* NaCaLuH6 (No. 174), under biaxial strain of -1% in the (0001) plane: r2SCAN meta-GGA energy relative to the unstrained structure 0.806 meV atom⁻¹, mean in-plane stress σ∥ (positive = tensile) -1.220 GPa